| Crystal | Symmetry | System | Functional | Remark | Result |
|---|---|---|---|---|---|
| C<sub>10</sub>H<sub>8</sub>CaF<sub>4</sub>O<sub>6</sub> | C2/c, No. 15 | - | DFT-HSE06 | - | theoretical smallest direct gap 4.49 eV; bandgap calculated with spin–orbit coupling (SOC) 4.49 eV |
| Co<sub>2</sub>Pd | P-3m1, No. 164 | - | r²SCAN + SOC | - | orbital contribution to the Co magnetic moment with spins oriented along the c axis 0.089 μ_B; orbital contribution to the Pd magnetic moment with spins oriented along the c axis 0.020 μ_B; m<sub>L</sub>(Co) with spins along the a direction 0.079 μ_B |
| hexagonal Ru2HoBa3O9 | P63/mmc, No. 194 | - | r²SCAN and HSE06 | - | electronic part of the relative permittivity (ε<sub>el</sub>) 5.60; ionic part of the relative permittivity 18.3; refractive index 2.37; double refraction 0.513; sub-gap reflectivity R 0.165; electronic contribution to the polarizability 31.5 Å³ per formula unit |
| CoPdSn<sub>4</sub> | P4/mmm, No. 123 | - | DFT-PBEsol | - | mean atomic volume 21 Å3/atom |
| Mg2CdTeSe2 | Cmc21 | - | r²SCAN+rVV10 | - | ρ 4.28 g cm⁻³; energy relative to competing phases 57 meV per atom; E<sub>coh</sub> 3.24 eV atom⁻¹ |
| Ti2Zr2S7Se | P3m1 | on the lattice of Hf2Zr2S7Se | r²SCAN+D3(BJ) | - | theoretical minimum direct energy gap 0.319 eV |
| CdZn4S3Te2 | R3m | at 2 GPa | DFT-r2SCAN | - | softest optical mode frequency at q = 0 (negative if unstable) 26.54 cm-1 |
| Y4CuGa12 | Im-3m | - | DFT-r2SCAN | metallic, and in good metals electrons carry most of the heat | Pugh ratio (K/G) 1.90; compressional wave velocity 4.55 km/s; S-wave velocity V<sub>S</sub> 2.53 km/s; Debye sound velocity v<sub>D</sub> 2.82 km/s; θ<sub>D</sub> 317 K; minimum lattice thermal conductivity 0.76 W m-1 K-1 |
| VRu<sub>2</sub>Zn | P4/mmm, No. 123 | -0.5% strain applied along the [110] axis | HSE03 | - | mean atomic volume 13 Å3/atom |
| CsCeS<sub>2</sub>F | P2<sub>1</sub>/m, No. 11 | - | r²SCAN+rVV10 | - | ΔH<sub>f</sub> -2.4 eV atom⁻¹ |
| CaMoN3 | C2/m | - | DFT-r2SCAN | - | root-mean-square displacement of Ca along one axis at 0 K 0.049 Å; root-mean-square displacement of Mo along one axis at 0 K 0.033 Å; root-mean-square displacement of N along one axis at 0 K 0.057 Å |
| SrGa<sub>4</sub>O<sub>7</sub> | C2/c, No. 15 | - | DFT-HSE06 | - | electronic part of the relative permittivity (ε<sub>el</sub>) 2.96; refractive index 1.72; double refraction 0.037; sub-gap reflectivity R 0.070; electronic contribution to the polarizability 16.1 Å³ per formula unit |